CoMgIn3 intermetallic (Pm-3m, cubic) was studied in rVV10 (remark: doubtful: the cell and its end members may not have kept one structure), where its mixing enthalpy with respect to Pm-3m CoIn4 and Pm-3m CoMg4 equals 1.357 meV atom⁻¹.